beta-PdCl2 in R-3 by HSE06 => calculated least direct gap 2.63 eV, calculated band gap with spin-orbit coupling 2.50 eV
Ca₂Sn₃O₈ in C2/m by r2SCANh => calculated least direct gap 4.48 eV, calculated band gap with spin-orbit coupling 4.21 eV, density 5.24 g/cm³, energy above competing phases 20 meV/atom
Tl2MnPuCl8 in P2/m by r2SCAN+U+rVV10 => calculated least direct gap 0.39 eV, calculated band gap with spin-orbit coupling 0.46 eV
MgBeSn₂P₄ in I-4 by HSE06 => calculated least direct gap 1.94 eV, calculated band gap with spin-orbit coupling 1.84 eV, calculated least direct gap with spin-orbit coupling 1.91 eV